compound & symmetry & method & result \\
\hline
Zr2Pt2SnGe & Pm & r2SCAN & elastic constant (C46) 10.6 GPa \\
Ba2Mg3Al & R-3m & r2SCAN & elastic constant (C11) 49.3 GPa; elastic constant (C12) 17.3 GPa; elastic constant (C13) 14.5 GPa; elastic constant (C33) 48.2 GPa; elastic constant (C44) 16.4 GPa; elastic constant (C14) 0.7 GPa \\
V2W2Al & C2/m & r2SCAN & elastic constant (C46) 19.2 GPa \\
Ge5Si11 & Cm & r2SCAN & elastic constant (C46) 5.5 GPa \\
Zr4GeTe4 & C2/m & r²SCAN+rVV10 & elastic constant (C11) 98.9 GPa; elastic constant (C12) 45.1 GPa; elastic constant (C13) 29.0 GPa; elastic constant (C22) 109 GPa; elastic constant (C23) 15.5 GPa; elastic constant (C33) 131 GPa \\
LaRh2Ge2 & P4/nmm & r2SCAN & elastic constant (C11) 205 GPa; elastic constant (C12) 99.1 GPa; elastic constant (C13) 114 GPa; elastic constant (C33) 197 GPa; elastic constant (C44) 57.3 GPa; elastic constant (C66) 40.7 GPa \\
Sr2ZnAs2 & Ibam & r²SCAN+rVV10 & elastic constant (C44) 23.8 GPa; elastic constant (C55) 32.0 GPa; elastic constant (C66) 29.4 GPa \\
Sr2Pd3P3 & Immm & r2SCAN & elastic constant (C44) 47.4 GPa; elastic constant (C55) 57.6 GPa; elastic constant (C66) 45.4 GPa \\
layered perovskite Sr2Nb2O7 & Cmc21 & r2SCAN & elastic constant (C44) 37.2 GPa; elastic constant (C55) 99.0 GPa; elastic constant (C66) 63.1 GPa \\
Nd2Be2SiO7 & P-421m & r2SCAN & elastic constant (C11) 301 GPa; elastic constant (C12) 118 GPa; elastic constant (C13) 100 GPa; elastic constant (C33) 268 GPa; elastic constant (C44) 84.6 GPa; elastic constant (C66) 98.0 GPa \\
high-pressure orthorhombic FeP4 & - & r2SCAN & elastic constant (C44) 83.1 GPa; elastic constant (C55) 116 GPa; elastic constant (C66) 185 GPa \\
Tl3BrF2 & P21/m & r²SCAN+rVV10 & elastic constant (C11) 28.8 GPa; elastic constant (C12) 14.9 GPa; elastic constant (C13) 12.5 GPa; elastic constant (C22) 33.1 GPa; elastic constant (C23) 13.7 GPa; elastic constant (C33) 27.6 GPa \\
C27H18Br2 & C2 & r²SCAN+rVV10 & elastic constant (C46) 0.6 GPa \\
Y2Te3 & C2/m & r²SCAN+rVV10 & elastic constant (C46) 5.6 GPa \\
Th(AsO4)Cl & C2/m & r2SCAN & elastic constant (C11) 170 GPa; elastic constant (C12) 47.9 GPa; elastic constant (C13) 63.0 GPa; elastic constant (C22) 193 GPa; elastic constant (C23) 47.0 GPa; elastic constant (C33) 168 GPa \\
Sr2In3Ge2 & C2/m & r2SCAN & elastic constant (C44) 32.7 GPa; elastic constant (C55) 15.4 GPa; elastic constant (C66) 22.8 GPa; elastic constant (C15) 1.6 GPa; elastic constant (C25) -9.7 GPa; elastic constant (C35) 6.1 GPa \\